compound  symmetry  functional  result
Ta2Nb2CN  P3m1  r²SCAN  unit-cell volume (Z = 1) 82.51 Å³
Ru2 Ta1 Ti1  No. 123  PET-OMat-S (machine-learned potential)  unit-cell volume (4 atoms) 61.06 Å³
O2 Rb1 Yb1  No. 166  PBEsol  unit-cell volume (hexagonal axes, Z = 3) 191.3 Å³
Bi2 O5 Ti1  No. 62  r²SCAN  unit-cell volume 489.0 Å³; number of atoms in the cell 32; volume per atom 15.28 Å³
WTe2  Pmn21  r2SCAN+rVV10  unit-cell volume 315.5 Å³; number of atoms in the cell 12
TiSb2S5  C2/m  vdW-DF-cx  unit-cell volume (Z = 2) 381.0 Å³
C2 O6 V1  No. 15  r2SCAN+U  unit-cell volume 445.0 Å³; number of atoms in the cell 36
O8 Si2 Sn1 Ti1  No. 6  PBE  unit-cell volume (12 atoms) 118.3 Å³
Se1 Te5 Ti3  No. 156  rev-vdW-DF2  unit-cell volume 231.1 Å³; number of formula units Z 1
Cu2 Pt3  No. 166  optB86b-vdW  unit-cell volume (hexagonal axes, 15 atoms) 211.3 Å³
Hg1 In2 Se2 Te2  No. 5  PBEsol  unit-cell volume 440.4 Å³; number of formula units Z 2
Ca5Mg4V6O24  I4122  r2SCAN+U+rVV10  unit-cell volume (156 atoms) 1889 Å³
CuGa2Te4  Fmm2  MACE-MPA-0 (machine-learned potential)  unit-cell volume 847.1 Å³; number of formula units Z 4
α-Ga2O3  R-3c  PBEsol  unit-cell volume (hexagonal axes) 292.1 Å³; number of atoms in the cell 30
Al1 O6 W1 Y1  No. 149  r²SCAN  unit-cell volume 105.8 Å³; number of formula units Z 1
As1 Ga5 N2 P2  No. 160  PBEsol  unit-cell volume (hexagonal axes, 30 atoms) 506.6 Å³